crystal, symmetry, theory, remark, result
LiO2 (lithium superoxide), Pbca, r2SCAN meta-GGA, -, total magnetic moment 0.00 μB per formula unit
Li2VF6, P42/mnm, r2SCAN+U, the magnetic order is undecided, total spin moment 1.00 μB/formula unit
ScNiSi3, Cmmm, DFT (PBE), -, magnetic moment 0.00 μB per formula unit
YMn4Si2, Cmmm, r2SCAN meta-GGA, -, net magnetic moment 0.00 μB/formula unit
Ba2ScRuO6, Fm-3m, DFT (PBEsol), not the ground state, magnetic moment 2.75 μB/formula unit
PtInSi2, P1, r2SCAN meta-GGA, -, total magnetic moment 0.00 μB per formula unit
K3MnO4 (potassium manganate(V)), I-42m, DD-RSH-CAM, other calculations of this phase find no net moment, magnetic moment 2.0 μB per formula unit
Ru6Ag7Ge2Si3, P4/mmm, r2SCAN meta-GGA, -, net moment 0.00 μB/formula unit
CoPt2Cu, P-6m2, DFT (PBEsol), another spin order may be lower, magnetic moment 2.34 μB/formula unit
ZrTi2N3, Immm, r2SCAN meta-GGA, -, total spin moment 0.00 μB/formula unit
Zn3MoN4, Pmn21, DFT (PBE), -, magnetic moment 0.00 μB/formula unit
Li2Mg(CO3)2, C2/m, HSE06 hybrid DFT, -, total spin moment 0.00 μB/formula unit
DyIr2Si2, I4/mmm, r2SCAN meta-GGA, 4f moments left out, magnetic moment per formula unit 0.00 μB
La6InGa, P4/mmm, r2SCAN meta-GGA, -, magnetic moment 1.31 μB/formula unit
Ni3Rh2CdGa4Pb, P4/nmm, r2SCAN meta-GGA, -, total magnetic moment 0.00 μB per formula unit
Ba4CaGe2Bi, I4/mcm, r2SCAN meta-GGA, the magnetic order is undecided, magnetic moment 0.93 μB per formula unit